First-principles data

Task: estimate the PBE+D3(BJ) result for monoclinic FeZnAsCl (No. 8).
Answer: magnetic moment per formula unit 0.00 μB

Q: What does r2SCAN+rVV10 give for antifluorite Mg2Sn (Fm-3m)?
A: The net magnetic moment is 0.00 μB/formula unit.

Task: estimate the r2SCAN+rVV10 result for orthorhombic Rb5Nb4VO15 (No. 28).
Answer: magnetic moment 0.00 μB per formula unit

Q: What does DFT-r2SCAN give for hexagonal CaMgAl4 (No. 186)?
A: The total magnetic moment per formula unit is 0.00 μB.

Q: What does DFT-PBE give for LaB6 (Pm-3m)?
A: The total magnetic moment per formula unit is 0.00 μB.

Task: estimate the DFT-r2SCAN result for rhombohedral Sr4HfO6 (No. 167).
Answer: net moment 0.00 μB/formula unit

Q: What does DFT-r2SCAN give for monoclinic Mn2SWO7 (No. 4)?
A: The total magnetic moment is 0.00 μB per formula unit.

Q: What does DFT-PBEsol give for tetragonal W2CoPt4Cu (No. 123) (remark: another spin order may be lower)?
A: The total magnetic moment per formula unit is 2.11 μB.

Task: estimate the DFT-PBEsol result for trigonal CsRb(BF4)F (No. 156).
Answer: magnetic moment 0.00 μB per formula unit

Task: estimate the r2SCAN+rVV10 result for monoclinic NaMgScBr6 (No. 5).
Answer: total spin moment per formula unit 0.00 μB

Task: estimate the r2SCAN+U result for orthorhombic Mg5Mn2O8 (No. 71).
Answer: magnetic moment 0.00 μB per formula unit

Task: estimate the DFT-HSE06 result for Rb3NaTe2 (Ibam).
Answer: net moment 0.00 μB/formula unit

Q: What does DFT-r2SCAN give for TiBBi (Cmmm)?
A: The total magnetic moment is 0.00 μB per formula unit.

Q: What does HSE06+D3 give for hexagonal CuBr (No. 194)?
A: The total spin moment is 0.00 μB per formula unit.

Q: What does DFT-r2SCAN give for orthorhombic YZrCo2Al (No. 44)?
A: The total spin moment is 1.07 μB per formula unit.

Q: What does DFT-r2SCAN give for orthorhombic La2GaSbO7 (No. 74)?
A: The magnetic moment is 0.00 μB/formula unit.

Q: What does DFT-r2SCAN give for rhombohedral NpC (No. 166)?
A: The total spin moment is 3.03 μB per formula unit.

Q: What does PBE+U give for orthorhombic CaFeGeO4 (No. 62)?
A: The total magnetic moment is 0.00 μB per formula unit.

Task: estimate the DFT-r2SCAN result for orthorhombic Cr2SiB2 (No. 65).
Answer: total magnetic moment 0.00 μB/formula unit

Q: What does DFT-HSE06 give for Mn2CrCGe (I4/mcm) (remark: other calculations of this phase find no net moment)?
A: The total magnetic moment is 7.71 μB per formula unit.

Q: What does DFT-r2SCAN give for cubic Cu3MnCr4O12 (No. 204)?
A: The magnetic moment is 0.00 μB/formula unit.

Q: What does DFT (LDA) give for tetragonal MnAl (No. 123) (remark: other calculations of this phase find no net moment)?
A: The net moment per formula unit is 1.76 μB.

Task: estimate the PBE+D3(BJ) result for trigonal VSnTe4 (No. 156) (remark: another spin order may be lower).
Answer: net magnetic moment 1.49 μB/formula unit

Q: What does r2SCAN+rVV10 give for trigonal CaAl2C2 (No. 164)?
A: The total magnetic moment is 0.00 μB per formula unit.